Computed values

NbAlN2 (space group P-3m1) was studied in MACE-MPA-0 (machine-learned potential), where its unit cell volume equals 39.66 Å³, its number of formula units Z equals 1 and its volume per atom equals 9.915 Å³. Within r²SCAN, Rb2P3 (space group Fmmm) is found to have a unit cell volume (Z = 8) of 1286 Å³. Within r²SCAN, Tb2MnC4 (space group Ibam) is found to have a unit cell volume (28 atoms) of 377.2 Å³. Ca3SiO (space group Pm-3m) was studied in r2SCAN+D3(BJ)-ATM, where its unit cell volume equals 102.1 Å³, its number of atoms in the cell equals 5 and its volume per atom equals 20.43 Å³. La2Co2Si (space group R-3m) was studied in HSE, where its unit cell volume (hexagonal axes, Z = 3) equals 362.4 Å³. Ba2ZnWO6 (space group Fm-3m) was studied in GGA-PBEsol, where its unit cell volume (Z = 4) equals 529.3 Å³ and its volume per atom equals 13.23 Å³. Within GGA-PBEsol, Re2RuB2 (space group P4/mbm) is found to have a unit cell volume of 106.7 Å³, a number of atoms in the cell of 10 and a volume per atom of 10.67 Å³. ordered Mg0.75Zn0.25O (space group R-3m) was studied in rigid-ion Morse (force field), where its unit cell volume (hexagonal axes, 24 atoms) equals 225.7 Å³. Within r²SCAN, Rb2Ca(SeO3)2 (space group R-3m) is found to have a unit cell volume (hexagonal axes) of 582.1 Å³ and a number of formula units Z of 3. Within DFT-LDA, Ge6SSe2Te3 (space group C2/m) is found to have a unit cell volume (24 atoms) of 545.3 Å³. LiAgNiTe2 (space group C2/m) was studied in PET-OMat-S (machine-learned potential), where its unit cell volume (10 atoms) equals 256.3 Å³. NaV2O4 (space group C2/c) was studied in r2SCAN0, where its unit cell volume equals 324.5 Å³, its number of formula units Z equals 4 and its volume per atom equals 11.59 Å³.